crystal  symmetry  system  method  remark  result  experimental value
BaY(BO3)2  R-3  -  DFT (r2SCAN)  -  plasma energy ħω_p 1.01 eV; rms Fermi velocity ⟨v_F²⟩^(1/2) 0.98 ×10⁵ m/s; electrical resistivity times electron MFP 51.2 ×10⁻¹⁶ Ω m²; lowest free-carrier plasma energy 0.60 eV; largest principal plasma frequency 1.16 eV; best-axis ρλ 39.7 ×10⁻¹⁶ Ω m²  -
Tl2TiS4  Pbca  -  DFT (r2SCAN)  -  net magnetic moment μ 0.00 μB per atom  -
Ba2Ru2Si2C  C2/m  -  hybrid DFT (HSE06)  -  theoretical Eg 0.00 eV  -
SrC2  R-3m  -  DFT (r2SCAN)  -  net magnetic moment μ 0.00 μB per atom  -
indium(III) phosphide  -  -  hybrid DFT (HSE06)  -  theoretical Eg 1.42 eV  band gap 1.35 eV (sphalerite, at Γ)
NbW2Mo3  Cmmm  -  DFT (r2SCAN)  -  density of states at the Fermi energy including spin-orbit interaction 0.43 per eV per atom  -
monoclinic CuAl(10-1)/rhombohedral sodium yttrium sulfide (0001) junction, fit 2  -  -  r²SCAN+rVV10  this method failed a lab check: work of separation  ideal work of separation (W_sep) 0.744 J m-2  -
Bi6TiO8(PO4)2  C2  mobile electrons  r²SCAN+SOC  -  thermoelectric power (TEP) at room temperature with doping of 1e+18 per cubic centimetre -690 μV/K; thermoelectric power (TEP) at room temperature with doping of 1e+19 per cubic centimetre -492 μV/K; thermoelectric power (TEP) at room temperature with doping of 1e+20 per cubic centimetre -293 μV/K; thermoelectric power (TEP) at room temperature with doping of 1e+21 per cubic centimetre -96 μV/K  -
Co2IrGa3  P4/mmm  -  DFT (r2SCAN)  -  electric field gradient (EFG) Vzz at cobalt nuclei -1.84 ×10²¹ V/m²; asymmetry parameter of the electric field gradient at Co 0.00; magnitude of e²qQ/h at the Co site 18.7 MHz; highest nuclear quadrupole resonance frequency of cobalt 4.01 MHz  -
Pt2ZnGa3  Pmc21  -  DFT (r2SCAN)  -  elastic constant C44 42.1 GPa; elastic constant C55 72.4 GPa; elastic constant C66 82.1 GPa  -
cubic yttrium(III) oxide  -  Si_Y-H_i  DFT (r2SCAN)  -  pair binding energy for Si_Y (q = +1) + H_i (q = +1) → (Si_Y-H_i) (q = +2) (energy released on pairing) 0.38 eV; pair binding energy for Si_Y (q = +1) + H_i (q = -1) → (Si_Y-H_i) (q = 0) (energy released on pairing) 0.18 eV  -
Rb2PaMoO6  I4/mmm  -  DFT (r2SCAN)  -  magnitude of e²qQ/h at the Mo site 2.57 MHz; highest nuclear quadrupole resonance frequency of molybdenum 0.771 MHz  -
Nb5GaSi2  I4/mcm  -  DFT (r2SCAN)  -  minimum Ga–Ga interatomic distance 2.55 Å; minimum Nb–Nb interatomic distance 2.55 Å; shortest Nb–Si bond length 2.67 Å  -
LaMgNF2  P4/mmm  -  DFT (r2SCAN)  -  enthalpy of formation -2.80 eV atom⁻¹  -
MgCdSSe  P3m1  at 4 GPa  DFT (r2SCAN)  -  cell length a 4.083 Å; length of lattice vector c 6.677 Å; theoretical density 4.267 g/cm3; mean nearest-neighbor separation 2.474 Å; d_min(Mg–first shell) 2.439 Å; distance from Mg to its farthest first-shell neighbor 2.521 Å  -
La12InSi5  Immm  -  DFT (r2SCAN)  -  average Bader volume of La 29.7 Å³; average Bader volume of In 47.4 Å³; average Bader volume of Si 30.3 Å³  -
MnCo2Al4  R-3m  -  PBEsol+DMFT  -  largest long-lived d-shell local moment in the paramagnetic state 2.767 μ_B; maximum equal-time d-shell moment 3.061 μ_B  -
Pt3Cd2Cu  P-3m1  -  hybrid DFT (HSE06)  -  density of electronic states g(E) within roughly 0.2 eV on either side of the Fermi level 0.413 states/eV per atom  -
YAgSi  Pnma  -  DFT (r2SCAN)  -  number of electrons in occupied 4d states per Y atom 2.1; barycentre of the filled part of the Y 4d band referenced to the Fermi energy -2.56 eV; number of electrons in occupied 4d states per Ag atom 9.7; barycentre of the filled part of the Ag 4d band referenced to the Fermi energy -5.53 eV; number of electrons in occupied 3p states per Si atom 3.4; barycentre of the filled part of the Si 3p band referenced to the Fermi energy -2.55 eV  -
ErRh2Ge2  I4/mmm  -  DFT (r2SCAN)  -  hyperbolic spectral bandwidth Δ(ħω) 0.00 eV; mean imaginary part of the interband dielectric function from 800 to 2500 nm 31  -
(101) Ca3Ga2O6 surface  P21/c  -  DFT (r2SCAN)  perhaps lowered by a distortion  specific surface energy 1.00 J m-2  -
ordered Hf0.5Zr1.5Si  Fmm2  -  DFT (r2SCAN)  -  average Bader volume of Hf 19.6 Å³; average Bader volume of Zr 17.5 Å³; average Bader volume of Si 21.4 Å³  -
InTiPSe5  C2/m  -  r²SCAN+rVV10  -  average volume per atom 26.9 Å³ per atom  -
Y2MgPt3Si4  P-4m2  -  DFT (r2SCAN)  -  average volume per atom 17.6 Å³ per atom  -
melt-quenched amorphous germanium-arsenic-selenium (32 at.% Ge, 14 at.% As and 54 at.% Se)  -  -  r²SCAN+rVV10  a learned potential made the glass  density (d) 4.450 g/cm3; Young's modulus E 21.106 GPa; mean coordination number (MCN) 2.763; average bond length d_avg 2.421 Å; formation energy -0.132 eV atom⁻¹  -
C12H24CaCl2N6O7  C2  -  r²SCAN+rVV10  -  enthalpy of formation -0.61 eV atom⁻¹  -
Fe2Al  Pnma  -  DFT (r2SCAN)  -  density of states at the Fermi energy 0.49 per eV per atom  -
ZnSn2O5  Cmcm  -  DFT (r2SCAN)  -  elastic constant C11 253 GPa; elastic constant C12 124 GPa; elastic constant C13 103 GPa; elastic constant C22 275 GPa; elastic constant C23 99.8 GPa; elastic constant C33 259 GPa  -
hexagonal lanthanum(III) oxide  -  F_O-Zr_La  DFT (r2SCAN)  -  (2+/+) thermodynamic transition level above the valence band edge 3.86 eV; (+/0) thermodynamic transition level above the valence band edge 3.90 eV  -
Er2Rh3Ge5  C2/c  -  DFT (r2SCAN)  -  average volume per atom 17.4 Å³ per atom  -
orthorhombic zirconium digermanide (021)/cubic zirconium oxysulfide (110) junction  -  -  r²SCAN+rVV10  this method failed a lab check: work of separation  ideal work of separation (W_sep) 0.90 J m-2  -
Rb2KEuCl6  R-3m  -  r²SCAN+rVV10  -  saturation magnetic polarisation Js 0.20 T  -